Computed values

| Formula | Symmetry | Case | Functional | Remark | Result | observed |
|---|---|---|---|---|---|---|
| TaMoS3Te | P3m1 | - | r2SCAN+D3(BJ) | - | DOS within ~0.2 eV of EF 0.436 states/eV per atom | - |
| TiTaPtAl5 | Pmm2 | - | HSE | - | DOS within ~0.2 eV of EF 0.362 states/eV per atom | - |
| MgRuGa | Pmmm | - | LDA (VWN) | - | DOS within ~0.2 eV of EF 0.581 states/eV per atom; Fermi-surface average of vF 4.585 10⁵ m/s | - |
| Rh3Si | I4/mcm | (101) surface plane, slab thickness = 6.5 Å | rev-vdW-DF2 | - | DOS within ~0.2 eV of EF 1.069 states/eV per atom | - |
| WMoSiGe3 | Cm | under uniaxial strain of +1% in the [100] direction, other dimensions fixed | optB88-vdW | - | DOS within ~0.2 eV of EF 0.214 states/eV per atom | - |
| AgNi2AsO6 | R3 | spins ferromagnetic | GGA-PBEsol | - | DOS within ~0.2 eV of EF 0.546 states/eV per atom; spin polarization P close to the Fermi level -45.39 %; highest spin magnetic moment among all atomic sites 1.362 Bohr magnetons | - |
| W6Ag | R-3 | - | optB88-vdW | - | DOS within ~0.2 eV of EF 0.576 states/eV per atom | - |
| Nb3Ru2Mo4 | P-3m1 | - | HSE | doubtful | DOS within ~0.2 eV of EF 0.736 states/eV per atom | - |
| Au5In | P4/mmm | - | r²SCAN | - | DOS within ~0.2 eV of EF 0.332 states/eV per atom; free-carrier plasma energy averaged over all directions 7.595 eV; basal-plane Drude plasma energy ħω_p 7.799 eV; ωp ∥ c 7.169 eV; directionally averaged resistivity–mean free path product 10.08 10⁻¹⁶ Ω m²; ρλ figure of merit for basal-plane transport 9.739 10⁻¹⁶ Ω m² | - |
| Y4Ag3Zn | P4/mmm | - | r²SCAN | - | DOS within ~0.2 eV of EF 0.625 states/eV per atom | - |
| Ag7Al3 | Pmm2 | (110) surface plane, slab thickness = 4.7 Å | r²SCAN | doubtful | DOS within ~0.2 eV of EF 0.304 states/eV per atom | - |
| Mg2Hf2AsP3 | Pm | at 3 gigapascals | r2SCAN+D3(BJ) | - | DOS within ~0.2 eV of EF 0.139 states/eV per atom | - |
| IrAg7 | Fm-3m | - | DFT-LDA | - | DOS within ~0.2 eV of EF 0.407 states/eV per atom | - |
| V2MoSi | Ama2 | (110) surface plane, slab thickness = 9.6 Å | r²SCAN | - | DOS within ~0.2 eV of EF 0.870 states/eV per atom | - |
| LaMgPd2Zn | I-4m2 | lattice fixed to that of SrMgPd2Zn | GGA-PBEsol | - | DOS within ~0.2 eV of EF 0.521 states/eV per atom; free-carrier plasma energy averaged over all directions 4.853 eV; basal-plane Drude plasma energy ħω_p 5.059 eV; ωp ∥ c 4.410 eV; directionally averaged resistivity–mean free path product 13.41 10⁻¹⁶ Ω m²; ρλ figure of merit for basal-plane transport 12.40 10⁻¹⁶ Ω m² | - |
| Nb5Pb | Cmmm | - | GGA-PBEsol | - | DOS within ~0.2 eV of EF 0.837 states/eV per atom | - |
| Ca3AuAl3Ge2 | P-62m | - | SOGGA | - | DOS within ~0.2 eV of EF 0.195 states/eV per atom | - |
| Fe6ZnGe | P4/mmm | biaxially strained by -0.8% in the (001) plane | PBEsol+SOC | - | DOS within ~0.2 eV of EF 0.542 states/eV per atom; highest spin magnetic moment among all atomic sites 2.436 Bohr magnetons; largest single-atom μ_orb (magnitude) 0.062 Bohr magnetons | - |
| B20 chromium monogermanide | - | -1.5% uniaxial deformation along [111] | r²SCAN | - | DOS within ~0.2 eV of EF 0.538 states/eV per atom; spin polarization P close to the Fermi level -36.18 %; highest spin magnetic moment among all atomic sites 2.084 Bohr magnetons | - |
| Mg2LuWO6 | R3 | - | vdW-DF-cx | - | DOS within ~0.2 eV of EF 0.774 states/eV per atom | - |
| Zr2MoAu | P4/mmm | - | GGA-PBEsol | - | DOS within ~0.2 eV of EF 0.749 states/eV per atom; Fermi-surface average of vF 4.109 10⁵ m/s; Hill shear modulus 43.60 GPa; Hill Young's modulus EH 119.5 GPa; C11 240.0 GPa; C12 124.2 GPa | - |
| Co3Pt5 | Pmm2 | - | HSE | doubtful: the cell isn't fully relaxed | DOS within ~0.2 eV of EF 0.352 states/eV per atom; spin polarization P close to the Fermi level -18.56 %; highest spin magnetic moment among all atomic sites 2.398 Bohr magnetons | - |
| BaNi3 | R-3m | (11-20) surface plane, slab thickness = 6.1 Å | GGA-PBEsol | - | DOS within ~0.2 eV of EF 1.228 states/eV per atom; spin polarization P close to the Fermi level -48.29 %; highest spin magnetic moment among all atomic sites 0.521 Bohr magnetons | - |
| PtInF6 | C2/m | free-standing 2D crystal, 1 monolayer | rVV10 | doubtful: the average over energy may be far from the value at the Fermi level itself, and can even change the other way | DOS within ~0.2 eV of EF 0.614 states/eV per atom | - |
| LaNiCuGa | R3m | - | GGA-PBEsol | - | DOS within ~0.2 eV of EF 0.695 states/eV per atom; Fermi-surface average of vF 4.026 10⁵ m/s; Hill shear modulus 33.91 GPa; Hill Young's modulus EH 90.18 GPa; C11 162.8 GPa; C12 71.17 GPa | - |
| La4Br5Cl | C2/m | - | GGA-PBEsol | - | DOS within ~0.2 eV of EF 0.473 states/eV per atom | - |
| TiTaNbMo6 | P312 | -0.75% biaxial strain in the (0001) plane | r²SCAN | - | DOS within ~0.2 eV of EF 0.638 states/eV per atom; total energy per atom referenced to zero strain 1.735 meV per atom; mean in-plane stress (negative in compression) -2.140 GPa | - |
| Y2IrSi2 | C2/m | - | r2SCAN+SOC | - | DOS within ~0.2 eV of EF 0.597 states/eV per atom | - |
| Nb2W | - | (001) slab, approx. thickness 10 Å, Ta instead of the outermost Nb | LDA (VWN) | - | DOS within ~0.2 eV of EF 1.106 states/eV per atom | - |
| hcp nickel | P6_3/mmc | - | r²SCAN | - | DOS within ~0.2 eV of EF 1.526 states/eV per atom; spin polarization P close to the Fermi level -80.99 %; Hill shear modulus 89.52 GPa; Hill Young's modulus EH 235.1 GPa; C11 381.5 GPa; C12 152.8 GPa | Ni (Fm-3m): shear modulus 80 GPa; Ni (fcc, Fm-3m): Young's modulus 214 GPa |
| BaLaZn2Si2 | P-3m1 | - | HSE | - | DOS within ~0.2 eV of EF 0.463 states/eV per atom; Hill shear modulus 45.17 GPa; Hill Young's modulus EH 108.4 GPa; C11 139.6 GPa; C12 26.47 GPa; C13 29.73 GPa | - |
| LaAg3Al | I4mm | (100) surface, 4.3 Å film | GGA-PBEsol | doubtful | DOS within ~0.2 eV of EF 0.902 states/eV per atom | - |